{"formula": "Be2Ge2AsP3", "sg": "C2", "case": "at 300 kelvin", "xc": "r2SCAN meta-GGA", "κ_L along a in a single 100 nm grain [W/(m·K)]": 14, "phonon thermal conductivity in the b direction inside one 100 nm grain [W/(m·K)]": 13, "lattice thermal conductivity along the c axis within a single 100 nm grain [W/(m·K)]": 14}
{"formula": "La2SiO5", "sg": "C2/c", "case": "(20-1) surface plane, top layer half a layer of O, then O, from the bulk band edges", "xc": "HSE06 hybrid DFT", "surface ionization potential (IP) [eV]": 7.0}
{"formula": "Cd2GeS4", "sg": "I-4", "xc": "r2SCAN meta-GGA", "formation energy from the elements [eV per atom]": -0.6}
{"formula": "cesium calcium thorium telluride Cs2CaThTe4", "sg": "P2/m", "xc": "r²SCAN+rVV10", "formation energy from the elements [eV per atom]": -1.6}
{"formula": "intermetallic TaMo3", "sg": "P4/nmm", "xc": "r²SCAN+SOC", "remark": "doubtful: it includes the strain energy of another functional's geometry", "formation energy from the elements [eV per atom]": -0.1}
{"formula": "Hf2CPo", "sg": "P63/mmc", "xc": "r2SCAN meta-GGA", "formation energy from the elements [eV per atom]": -0.7}
{"formula": "intermetallic YbFeIn2", "sg": "Cmcm", "xc": "MACE-MPA-0 (machine-learned potential)", "bulk modulus K [GPa]": 54}
{"formula": "FrHPO3F", "sg": "P-1", "xc": "r²SCAN shifted to the HSE06 gap", "refractive index at 589 nm for light polarized at 47° to a": 1.51, "principal refractive index at 589 nm (8° from b)": 1.54, "refractive index (589 nm, 36° from c)": 1.58}
{"formula": "barium silver bismuth telluride BaAgBiTe3", "sg": "P21/m", "case": "electron transport", "xc": "HSE06 + spin-orbit coupling", "thermoelectric power at 300 K and a carrier density of 1e+18 cm⁻³ [μV K⁻¹]": -426, "thermoelectric power at 300 K and a carrier density of 1e+19 cm⁻³ [μV K⁻¹]": -232, "thermoelectric power at 300 K and a carrier density of 1e+20 cm⁻³ [μV K⁻¹]": -62}
{"formula": "P2S7", "sg": "P-1", "case": "electron transport", "xc": "r²SCAN + spin-orbit coupling", "thermoelectric power at 600 K and a carrier density of 1e+18 cm⁻³ [μV K⁻¹]": -664, "thermoelectric power at 600 K and a carrier density of 1e+19 cm⁻³ [μV K⁻¹]": -466, "thermoelectric power at 600 K and a carrier density of 1e+20 cm⁻³ [μV K⁻¹]": -272, "thermoelectric power at 600 K and a carrier density of 1e+21 cm⁻³ [μV K⁻¹]": -112}
{"formula": "calcium yttrium zirconium arsenide Ca3YZr2As6", "sg": "C2/m", "xc": "r2SCAN meta-GGA", "L* value": 70, "a* value": -3, "yellowness (b*)": 17, "CIELAB chroma": 17}
{"formula": "intermetallic CePd2Al2", "sg": "P4/nmm", "xc": "r2SCAN meta-GGA", "formation energy from the elements [eV per atom]": -0.9}
{"formula": "Magnéli phase V6O11", "case": "(103) surface plane, top layer half a layer of O, then half a layer of O, 2 O and 2 O", "xc": "r2SCAN meta-GGA", "WF [eV]": 5.0}
{"formula": "MgIn2SnAs4", "sg": "I-42m", "case": "+0.5% biaxial strain in the (001) plane", "xc": "DFT-LDA", "strain-induced change in total energy [meV atom⁻¹]": 0.268, "average of the two in-plane principal stresses (tension taken as positive) [GPa]": 0.342}
{"formula": "lead zinc oxide Pb2ZnO3", "sg": "Immm", "xc": "r²SCAN+rVV10", "electron band mass [m₀]": 0.22}
{"formula": "Pt4SnGe3Te4", "sg": "R3", "case": "(01-12) surface plane", "xc": "r²SCAN+rVV10", "remark": "may be polar", "surface formation energy [J/m^2]": 1.2}
{"formula": "BiMnO3", "sg": "Pnma", "xc": "r²SCAN+U and HSE06", "wavenumber ν̃ of the most intense IR line [cm^-1]": 299, "absolute infrared intensity of the most intense band [km/mol]": 716, "total IR intensity [km/mol]": 5710, "highest polar LO phonon frequency [cm^-1]": 661}
{"formula": "intermetallic BaCaAl4", "sg": "P-3m1", "xc": "r2SCAN meta-GGA", "unscreened Drude plasma energy [eV]": 4.19, "smallest eigenvalue of the unscreened plasma frequency tensor [eV]": 3.43, "first (lowest) plasmon energy [eV]": 11.72, "−Re(ε)/Im(ε) at a wavelength of 633 nm": 0.40, "solar energy absorption of an opaque layer [%]": 34, "luminous transmittance of a 10 nm thick film [%]": 25}
{"formula": "potassium barium neptunium fluoride K2BaNpF8", "sg": "I-4m2", "xc": "r2SCAN meta-GGA", "Np spin moment magnitude (with SOC) [μB]": 2.53, "net spin magnetisation including spin-orbit coupling [μB per formula unit]": 2.88}
{"formula": "amorphous Ga24Sb18Se33Te25", "xc": "r²SCAN+rVV10", "remark": "a learned potential made the glass", "ion-clamped dielectric constant": 10.3, "static dielectric constant": 19.7}
{"formula": "In2AsSb", "sg": "P4/nmm", "xc": "AM05", "mean atomic volume [Å³ per atom]": 26}
{"formula": "intermetallic MnCu2Al3", "sg": "P4/mmm", "xc": "r2SCAN meta-GGA", "elastic stiffness constant C11 [GPa]": 200, "elastic stiffness constant C12 [GPa]": 78.9, "elastic stiffness constant C13 [GPa]": 114, "elastic stiffness constant C33 [GPa]": 139, "elastic stiffness constant C44 [GPa]": 111, "elastic stiffness constant C66 [GPa]": 98.8}
{"formula": "intermetallic V6FeRu", "sg": "Pm-3", "xc": "r2SCAN meta-GGA", "modulus of rigidity (G) [GPa]": 85.8, "E [GPa]": 226, "Poisson's ratio ν": 0.32, "D_calc [g/cm^3]": 7.39, "bulk modulus [GPa]": 207, "elastic anisotropy (universal index)": 0.52}
{"formula": "Ba4SiGeS4Se4", "sg": "Pm", "xc": "r2SCAN meta-GGA", "one-third of the trace of the high-frequency dielectric tensor": 4.815, "mean long-wavelength refractive index": 2.194}
{"formula": "cesium rubidium palladium telluride Cs3RbPd2Te4", "sg": "C2", "case": "P = 2 GPa", "xc": "r2SCAN meta-GGA", "remark": "doubtful", "one-third of the trace of the high-frequency dielectric tensor": 6.740, "mean long-wavelength refractive index": 2.596}
{"formula": "platinum indium phosphide Pt5InP", "sg": "P4/mmm", "xc": "r2SCAN meta-GGA", "density of states at the Fermi level [per eV per atom]": 0.18}
{"formula": "intermetallic Ni5Rh2Zn", "sg": "Fmmm", "xc": "HSE06 hybrid DFT", "computed electronic band gap [eV]": 0.0}
{"formula": "Gd12Ga6Al10Hf3O48", "sg": "R-3", "xc": "r2SCAN meta-GGA", "remark": "the magnetic order is undecided", "maximum on-site magnetic moment [μB]": 6.87, "saturation magnetization [T]": 0.00, "min(E_non-FM) − E_FM [meV per magnetic atom]": -1}
{"formula": "cubic AlAs(110)/cubic SiGe(110) interface", "xc": "r²SCAN+rVV10 with dielectric-dependent hybrid r²SCAN band edges", "remark": "not checked against measurements", "E_v(AlAs) - E_v(SiGe) [eV]": -1.08, "E_c(AlAs) - E_c(SiGe) [eV]": 0.15}
{"formula": "NbWSeS3", "sg": "Pm", "xc": "r²SCAN+rVV10", "luminous transmittance of a 10 nm thick film [%]": 52, "width of the hyperbolic region [eV]": 0.24, "mean interband ε″ (800–2500 nm)": 6.3}
{"formula": "terbium sulfide TbS2", "sg": "P21/c", "xc": "r²SCAN + spin-orbit coupling", "remark": "The undoped crystal's own electrons and holes change the coefficient by 10 μV/K or more up to 10¹⁸ per cm³ at 600 K and up to 10¹⁹ at 900 K, and the second set's often at heavier doping and lower temperature too. Those values hang on the gap, and on giving electrons and holes the same relaxation time. r2SCAN usually makes a gap too narrow. In the DFT code and without spin-orbit coupling, HSE06 gives these bands a gap of 1.06 eV", "Seebeck coefficient S (undoped, DOS scattering, 600 K) [μV K⁻¹]": -458, "Seebeck coefficient S (undoped, DOS scattering, 900 K) [μV K⁻¹]": -302}
{"formula": "BiGaTeO6", "sg": "P312", "case": "(11-20) surface plane, top layer 2 O, then O", "xc": "r2SCAN meta-GGA", "surface formation energy [J/m^2]": 1.2}